First-principles data

crystal, space group, theory, remark, top optical phonon [cm-1]
Zr5Sn3Se, P63/mcm, r²SCAN, without LO-TO splitting, 278
Ca2CrAs3, P-1, r²SCAN, without LO-TO splitting, 372